DFT results

Formula, Space group, Method, Remark, Total spin moment [μB/formula unit]
SmBi3O4Cl4, P4mm, DFT-HSE06, 4f moments left out, 0.00